DFT results

Compound, Symmetry, Theory, Result
In4PN3, "P-43m, #215", WC, cell volume V 141.0 Å³; number of formula units Z 1
MgCdGe2P4, "I-4, #82", PET-MAD-S 1.6 (machine-learned potential), unit-cell volume 357.4 Å³; number of formula units Z 2; volume per atom 22.34 Å³
LiBiO2, "P4mm, #99", r²SCAN+D4, unit cell volume (4 atoms) 55.80 Å³
IrCu3, "I4/mmm, #139", PET-OMat-S (machine-learned potential), unit-cell volume 101.1 Å³; number of formula units Z 2
Cd5Zn3Se6Te2, "R3m, #160", PBEsol, unit-cell volume (hexagonal axes) 1310 Å³; number of atoms in the cell 48
Cs3Cu3Sb2, "R-3m, #166", r²SCAN+rVV10, "unit cell volume (hexagonal axes, Z = 3) 809.8 Å³; volume per atom 33.74 Å³"
SrGdFe4O7, "P2_1, #4", PBE+U, unit cell volume (Z = 2) 367.9 Å³
Tl8HgO4, "C2/m, #12", r²SCAN+rVV10, volume of the conventional unit cell 682.8 Å³; number of atoms in the cell 26
KNaCaSiS4, P21212, HSE06, conventional cell volume (16 atoms) 376.3 Å³
TiW6Al, "R-3m, #166", HSE06, unit cell volume (hexagonal axes) 375.0 Å³; number of formula units Z 3; volume per atom 15.62 Å³
NiAl, "Pmmn, #59", LDA, unit cell volume (12 atoms) 138.3 Å³
Zn5S2Se2Te, "I4mm, #107", PET-MAD-S 1.6 (machine-learned potential), volume of the unit cell 399.9 Å³; number of atoms in the cell 20; volume per atom 20.00 Å³